DFT results

DFT-HSE06 predicts that RbPbBr3 (space group R-3c) has a unit cell volume (hexagonal axes, 30 atoms) of 1201 Å³.
MEAM (force field) gives NiFe$_{2}$ (space group P-3m1) a volume of the unit cell (3 atoms) of 34.82 Å³.
DFT-PBE gives PdLa$_{2}$SiO$_{6}$ (space group P4/mmm) a unit cell volume (Z = 1) of 123.1 Å³.
DFT-PBE gives Ti3VO8 (space group P-4m2) a volume of the conventional unit cell of 137.5 Å³ and a number of formula units Z of 1.
DFT-r2SCAN gives ZnBF$_{5}$ (space group C2/c) a volume of the unit cell of 349.7 Å³, a number of atoms in the cell of 28 and a volume per atom of 12.49 Å³.
DFT-r2SCAN gives BaGa3Al (space group I-4m2) a volume of the conventional unit cell of 224.0 Å³ and a number of atoms in the cell of 10.
DFT-PBEsol predicts that Mg$_{2}$GeSe$_{4}$ (space group Fd-3m) has a unit-cell volume (56 atoms) of 1279 Å³.
rev-vdW-DF2 predicts that antimony arsenide (SbAs) (space group R3m) has a cell volume V (hexagonal axes) of 158.0 Å³, a number of formula units Z of 3 and a volume per atom of 26.34 Å³.